r2SCAN+rVV10 predicts that In5AgLa (space group P4/mmm) has a formation energy of -0.36 eV per atom.
r2SCANh gives Ir2SrAs2 (space group P3221) a formation energy of -0.79 eV per atom.
r2SCAN meta-GGA gives Al2ZnAgSr (space group Imm2) a formation energy of -0.25 eV per atom.
GGA-PBEsol gives Sc5Se8 (space group C2/m) a formation energy of -1.59 eV per atom.
GGA-PBEsol gives CuLa2 (space group I4/mcm) a formation energy of -0.04 eV per atom.
MS-B86bl predicts that NbSi2C3 (space group I-4m2) has a formation energy of 0.11 eV per atom.
r2SCAN meta-GGA gives Zn5Ag2Ni (space group I4/mmm) a formation energy of -0.09 eV per atom.
r2SCAN+rVV10 gives HfPt2SSe5 (space group P3m1) a formation energy of -0.81 eV per atom.
r2SCAN meta-GGA predicts that inverse Heusler AlNiMn2 has a formation energy of -0.31 eV per atom.
r2SCAN+rVV10 predicts that GaHgSeCl (space group P3m1) has a formation energy of -0.71 eV per atom.
r2SCAN+U predicts that ZrPd2CoO6 (space group Imma) has a formation energy of -1.66 eV per atom.
PET-OMat-S (machine-learned potential) predicts that Mo3Ti3CN2 (space group P31m) has a formation energy of -0.78 eV per atom.
r2SCAN+rVV10 gives C11H15NO5 (space group P-1) a formation energy of -0.33 eV per atom.
r2SCAN meta-GGA gives Li2Ga7 (space group R3m) a formation energy of -0.23 eV per atom.
r2SCAN meta-GGA gives Zn5S3Se2 (space group I-4m2) a formation energy of -0.93 eV per atom.
r2SCAN meta-GGA gives ZnPdTi (space group I4mm) a formation energy of -0.50 eV per atom.